When CdSnP2 (P-4m2) is calculated with HSE, the unit cell volume (4 atoms) is 101.7 Å³.
When Ag16Cd7RuSi8O32 (P1) is calculated with r²SCAN, the unit cell volume (64 atoms) is 868.5 Å³.
When K3FeTe2O9 (R-3m) is calculated with r²SCAN, the unit-cell volume (hexagonal axes, Z = 6) is 1202 Å³ and the volume per atom is 13.35 Å³.
When Ba35PtO36 (Amm2) is calculated with r²SCAN, the unit cell volume is 2940 Å³, the number of atoms in the cell is 144 and the volume per atom is 20.42 Å³.
We ran GGA-PBEsol on CoAuGeSi (Pmn21) and found that its unit cell volume is 117.0 Å³ and its number of formula units Z is 2.
We ran r²SCAN on Zr4O7F (Imm2) and found that its volume of the conventional unit cell is 317.5 Å³, its number of formula units Z is 2 and its volume per atom is 13.23 Å³.
When monoclinic InGaO3 (C2/m) is calculated with TPSS, the volume of the unit cell (20 atoms) is 236.6 Å³ and the volume per atom is 11.83 Å³.
We ran r²SCAN on YNbN2O (Pmc21) and found that its unit cell volume is 130.4 Å³ and its number of atoms in the cell is 10.
When 3R-MoSSe (R3m) is calculated with rev-vdW-DF2, the conventional cell volume (hexagonal axes) is 171.6 Å³, the number of formula units Z is 3 and the volume per atom is 19.07 Å³.
We ran DFT-LDA on CaCd2As2 (P-3m1) and found that its conventional cell volume is 112.8 Å³, its number of atoms in the cell is 5 and its volume per atom is 22.56 Å³.
When TaVMoP3 (Cm) is calculated with GGA-PBEsol, the unit cell volume (Z = 2) is 170.9 Å³ and the volume per atom is 14.25 Å³.
When NiTa7 (P4/mmm) is calculated with HSE, the volume of the unit cell (8 atoms) is 136.7 Å³ and the volume per atom is 17.09 Å³.
When W2P (P4/nmm) is calculated with vdW-DF-cx, the unit cell volume (Z = 2) is 87.30 Å³.
We ran r²SCAN on CdInGaTe2S2 (P1) and found that its unit cell volume (7 atoms) is 204.6 Å³.
We ran GGA-PBEsol on Zr2Ti4FeAs2 (Amm2) and found that its unit-cell volume (18 atoms) is 295.5 Å³ and its volume per atom is 16.42 Å³.
When orthorhombic MoO3 is calculated with rev-vdW-DF2, the conventional cell volume (16 atoms) is 206.1 Å³.
When Ni2In (Fd-3m) is calculated with PET-OMat-S (machine-learned potential), the volume of the unit cell is 335.9 Å³, the number of formula units Z is 8 and the volume per atom is 14.00 Å³.
When BeY2As2Te (P-6m2) is calculated with GGA-PBEsol, the volume of the conventional unit cell (6 atoms) is 171.9 Å³.
When Mo2NiB2 (Immm) is calculated with GGA-PBE, the volume of the unit cell is 103.6 Å³ and the number of atoms in the cell is 10.
We ran LAK on W (Im-3m) and found that its unit cell volume is 32.34 Å³ and its number of atoms in the cell is 2.
When NaLaP2S6 (P-31c) is calculated with r²SCAN, the volume of the conventional unit cell is 525.0 Å³ and the number of atoms in the cell is 20.
We ran PET-OMat-S (machine-learned potential) on WVSi (I4mm) and found that its unit-cell volume is 84.42 Å³ and its number of atoms in the cell is 6.
When CaIn2Te4 (I422) is calculated with HSE, the unit cell volume is 479.7 Å³, the number of atoms in the cell is 14 and the volume per atom is 34.26 Å³.
When YSF (P4/nmm) is calculated with HSE, the conventional cell volume is 115.9 Å³ and the number of atoms in the cell is 6.